First-principles data

Crystal, Space group, Case, Method, Remark, Result
CuP₄Se₃Cl, P2₁/c, -, DFT-HSE06, -, calculated minimum direct energy gap 2.52 eV; calculated band gap in the presence of spin-orbit coupling 2.48 eV
Al₂SeSCl₂, Pm, uniaxial strain ∥ [010]: +2.4%, rev-vdW-DF2, -, electron effective mass 0.33 mₑ
Ni₂Mn₃Cr(PO₄)₆, P1, -, r²SCAN+U shifted to the HSE06 gap, -, long-wavelength refractive index 1.95; ε∞ 3.82; n at 589 nm 2.19; zero-frequency electronic birefringence Δn(0) 0.066; birefringence (λ = 589 nm) 0.208; direct-transition absorption onset at α = 1 × 10⁴ cm⁻¹ 2.16 eV
intermetallic NdMg₂Ag, Fm-3m, -, DFT-r2SCAN, -, mean Bader effective charge QB of Nd 0.66 e; mean Bader effective charge QB of Mg 0.97 e; mean Bader effective charge QB of Ag -2.61 e
A15 Mo3Al, Pm-3n, -, TM, -, "near-Fermi-level density of states (DOS, window half-width ≈ 0.2 eV) 0.457 states/eV per atom"
strontium germanide Sr₅Ge₃, I4/mcm, (001)-oriented surface, DFT-r2SCAN, -, γ_surf 0.74 J/m^2
Zn₂GeSiAs₄, I-4, -, DFT-r2SCAN, -, Zn-projected mean phonon frequency 152 1/cm; Ge-projected mean phonon frequency 193 1/cm; Si-projected mean phonon frequency 339 1/cm; As-projected mean phonon frequency 183 1/cm
ZrNAt, Pmmn, -, r²SCAN+rVV10, -, "a-axis hole mass mh,a 0.16 mₑ; mh* along b 1.3 mₑ; effective hole mass along the crystallographic c axis 1.6 mₑ"
hafnium nickel germanide Hf₃Ni₄Ge₄, Immm, -, DFT-r2SCAN, -, DOS at the Fermi level 0.30 per eV per atom
intermetallic TaNbW, Cmcm, -, DFT-r2SCAN, -, width of the hyperbolic region 0.00 eV; ⟨ε2^inter⟩ (800–2500 nm) 29
TbNi4B, P6/mmm, -, DFT-r2SCAN, -, DOS at the Fermi level 0.37 per eV per atom
aluminum tantalum oxide AlTaO₄, C2/m, Na in an interstitial position, "r²SCAN, against HSE06's band edges", -, position of the defect's donor level below E_CBM 0.76 eV; energy separation between the deepest defect level and the nearest band edge 0.76 eV
Fd-3m Bi2Sn2O7(110) on P-4m2 InGaAs2(100) [zincblende (110)], -, -, r²SCAN+rVV10, -, minimum interfacial distance 1.82 Å
copper mercury aluminum sulfide CuHg₂AlS₄, I-4, "Al antisite on the Cu site, growth conditions giving the lowest defect formation energy", r²SCAN with HSE06 band edges, further charges may be stable, "defect formation energy ΔHD,q (q = +2, EF = EV) -1.23 eV; defect formation energy ΔHD,q (q = +1, EF = EV) 0.07 eV; defect formation energy ΔHD,q (q = 0, EF = EV) 1.40 eV"
rubidium lithium barium fluoride RbLiBaF₄, Cmcm, -, DFT-r2SCAN, -, absolute value of the nuclear quadrupole coupling constant of lithium 0.117 MHz; highest-frequency Li NQR line 0.059 MHz; Vzz(Ba) -8.29 ×10²¹ V/m²; Ba-site field-gradient asymmetry parameter 0.34; absolute value of the nuclear quadrupole coupling constant of barium 47.3 MHz; highest-frequency Ba NQR line 24.1 MHz
potassium sodium sulfide KNaS₂, P-62m, -, r²SCAN+rVV10, -, in-plane electron effective mass m*ab 5.6 mₑ; effective mass of electrons along the crystallographic c axis 0.20 mₑ
Ti₄SeS, P-6m2, -, DFT-PBEsol, "doubtful: the average over energy may be far from the value at the Fermi level itself, and can even change the other way", "near-Fermi-level density of states (DOS, window half-width ≈ 0.2 eV) 0.627 states/eV per atom"
AgAlP₂S₆, Fdd2, -, DFT-r2SCAN, -, max. phonon frequency 617 1/cm; mean phonon frequency 263 1/cm; Debye temperature from the first moment of the phonon density of states 505 K; largest gap in the vibrational density of states (VDOS) 90 1/cm; vibrational zero-point energy 49.0 meV per atom; heat capacity per unit mass at constant volume and 298 K 0.543 J/(g K)
intermetallic FeRh₂Co(100) slab, I-4m2, 5.5 Å slab, DFT-HSE06, -, "near-Fermi-level density of states (DOS, window half-width ≈ 0.2 eV) 0.429 states/eV per atom; spin polarisation near the Fermi level -43.78 %; largest atomic spin magnetic moment 3.555 μB"
CaZn₂TeO₆, R3, "Cu incorporated on the Zn sublattice (site 1 of 2), 1 of 8 replaced", DFT-PBEsol, -, total spin moment per cell 1 μB; largest atomic spin magnetic moment 0.601 μB
ScRh₃(100) (Pm-3m)/BaO(100) (Fm-3m) interface, -, -, r²SCAN+rVV10 with HSE06 band edges, this method failed a lab check: a barrier's change between two metals on one substrate, n-type Schottky barrier height 0.299 eV; p-type Schottky barrier height 2.93 eV
Ni2Sb, P4/nmm, -, DFT-r2SCAN, -, dNN(Ni–Ni) 2.54 Å; dNN(Ni–Sb) 2.55 Å
intermetallic HfFeAl₅, P4/mmm, -, DFT-r2SCAN, -, largest local moment 1.27 μB; net magnetization 0.00 T; Fermi-level spin polarization magnitude 0.00 %; ferromagnetic stabilization energy relative to the lowest competing magnetic order -35 meV per magnetic atom
Ba(AsF6)F, P-1, "interstitial F, in the growth that favours it most", r²SCAN with HSE06 band edges, -, "defect formation energy ΔHD,q (q = +1, EF = EV) 0.80 eV; defect formation energy ΔHD,q (q = 0, EF = EV) 2.14 eV; defect formation energy ΔHD,q (q = -1, EF = EV) 4.33 eV"